When La4RuSn3 [Pmm2, no. 25] is calculated with r2SCAN, the volume of the unit cell is 242.2 Å³ and the number of formula units Z is 1. We ran r2SCAN+rVV10 on K2CdGe5S12 [P1, no. 1] and found that its unit cell volume is 486.4 Å³ and its number of atoms in the cell is 20. We ran PET-OMAD-S (machine-learned potential) on Bi-I and found that its cell volume V (hexagonal axes, 6 atoms) is 206.5 Å³. We ran rMS-RPBEl on CdAsS2Br [C2/m] (remark: doubtful: it relaxed to a cell whose proportions differ from the given one's by over 8%) and found that its unit cell volume is 562.0 Å³, its number of atoms in the cell is 20 and its volume per atom is 28.10 Å³. When Sr2TlInCl2Br4 [Pm, no. 6] is calculated with r2SCAN, the volume of the unit cell is 346.5 Å³ and the number of atoms in the cell is 10. We ran PBE on In2Ga2PAs3 [R3m, no. 160] and found that its unit cell volume (hexagonal axes, 24 atoms) is 634.0 Å³. We ran PBEsol on Cu2HfS3 [P21/m] and found that its unit cell volume is 219.6 Å³ and its number of formula units Z is 2. When Nb4O9(O2) [P1] is calculated with r2SCAN, the unit-cell volume is 183.5 Å³, the number of atoms in the cell is 15 and the volume per atom is 12.23 Å³.